Simulation summary

crystal	space group	system	theory	remark	result	measured
Li2HoSbS4	P2/m	-	r²SCAN shifted to the HSE06 gap	-	long-wavelength limit of the optical refractive index n_∞ 2.79; electronic contribution to the dielectric constant 7.78; refractive index at 589 nm 3.10; optical anisotropy Δn in the long-wavelength limit 0.196; birefringence (λ = 589 nm) 0.297; direct optical absorption onset E_onset at 1 μm⁻¹ 2.50 eV	-
BaFe₂P₄O₁₄	#2	-	HSE	-	magnitude of the largest Fe magnetic moment within atomic spheres 4.10 μ_B	-
C₉H₁₂N₄S₂	#43	-	r²SCAN with spin–orbit coupling	-	magnitude of the valence-band spin splitting 0.00 meV; spin splitting of the conduction band 0.00 meV	-
Ga₃PdU₂	#191	along: 0 0 1	r²SCAN	-	c-axis ideal tensile strength σ_ideal 10.26 GPa; ε at σ_max in tension 26 %	-
Ho₄BaSi₅O₁₇	#11	-	r²SCAN	4f levels left out	computed minimum vertical gap between the valence and conduction bands 5.57 eV	-
SrMg2P2O8	P-3	-	DSH	-	computed E_g (direct) 9.406 eV	-
NpSc₅N₆	#12	-	r²SCAN	-	D(E_F) with spin-orbit interaction 0.18 per eV per atom	-
Ag₃CsS₂	#164	temperature: 900, bands: hse06, carriers: holes, doping: 19	strained cells' stresses (r²SCAN)	-	P-wave modulus (AMSET input) 22 GPa	-
GaCuGeS₄	#82	-	HSE	-	computed E_gap 2.8 eV	-
Zr5TaSb2	I4/mcm	-	r²SCAN	metallic, and in good metals electrons carry most of the heat	B/G ratio 1.99; longitudinal wave speed c_L 4.72 km/s; sound velocity v_T (shear mode) 2.59 km/s; average acoustic velocity 2.89 km/s; θ_Debye 306 K; minimum lattice thermal conductivity κ_min 0.70 W/(m·K)	-
InRbC₂O₆	#148	-	SevenNet-0 (machine-learned potential)	-	lowest zone-center optical phonon frequency (negative if imaginary) 64.63 1/cm	-
rhombohedral Ni₃C	-	-	r²SCAN	-	formation energy from the elements 0.0 eV/atom	Ni3C (hexagonal, R-3c): formation enthalpy = 36 kJ/mol (298 K)
PtP₂S₆	#5	chlorine-for-sulfur substitution, 4c (0.24, -0.0, 0.76)	r²SCAN+rVV10 with HSE06 band edges	-	zero-phonon energy for electron capture at a centre of charge +1 1.17 eV; lattice relaxation energy for electron capture by the +1 charge state 0.46 eV; average phonon energy for electron capture in charge state +1 30 meV; lower bound on the Huang–Rhys factor S for electron capture in charge state +1 15.2; classical nonradiative multiphonon (NMP) barrier for electron capture in charge state +1 0.28 eV; vertical emission energy for radiative electron capture by the +1 state 0.71 eV	-
CaBiMn2O6	Pmn21	-	r²SCAN+U	-	bulk modulus K 175 GPa	-
weberite-type La3TaO7	Cmcm	holes	HSE06 with spin–orbit coupling	-	thermoelectric power at 600 K and a carrier density of 1e+18 cm⁻³ 715 uV/K; thermoelectric power at 600 K and a carrier density of 1e+19 cm⁻³ 516 uV/K; thermoelectric power at 600 K and a carrier density of 1e+20 cm⁻³ 319 uV/K; thermoelectric power at 600 K and a carrier density of 1e+21 cm⁻³ 132 uV/K	-
Au₂MgCa	#123	shear strain of +2.4% between the [100] and [001] directions	r²SCAN	-	lowest zone-center optical phonon frequency (negative if imaginary) 59.01 1/cm	-
Al₄Pd₂RuLa	#166	-	r²SCAN	-	shear elastic modulus 61.6 GPa; Young's modulus E 154 GPa; ν 0.25; ρ 6.51 g/cm3; bulk modulus 101 GPa; universal anisotropic index 0.67	-
BiMgCa	#139	-	HSE	without LO-TO splitting	highest phonon wavenumber at q = 0 (without LO–TO splitting) 233 1/cm	-
YLa₃O₆	#206	magnesium-for-yttrium substitution	r²SCAN with HSE06 band edges	further charges may be stable	emission linewidth at 300 K for electron capture by the 0 charge state 0.70 eV	-
VPt on AlN(10-10)	-	-	r²SCAN with HSE06 band edges	this method failed its lab check	electron Schottky barrier 2.84 eV; hole Schottky barrier 2.77 eV	-
MgSb₄Te₇	#164	-	r²SCAN+rVV10	-	stiffness matrix element C11 76.4 GPa; stiffness matrix element C12 22.4 GPa; stiffness matrix element C13 19.9 GPa; stiffness matrix element C33 36.5 GPa; stiffness matrix element C44 19.7 GPa; stiffness matrix element C14 8.3 GPa	-
ilmenite-type ZnSiO₃	-	mobile electrons	HSE06 with spin–orbit coupling	-	thermoelectric power at 300 K and a carrier density of 1e+18 cm⁻³ -364 uV/K; thermoelectric power at 300 K and a carrier density of 1e+19 cm⁻³ -177 uV/K; thermoelectric power at 300 K and a carrier density of 1e+20 cm⁻³ -51 uV/K	-
YLi₂SbTeSe₃	#6	-	r²SCAN	-	m_e* 0.34 mₑ	-
RhGdI	#164	-	r²SCAN+rVV10	-	magnetic moment per atom 0.0 μB per atom	-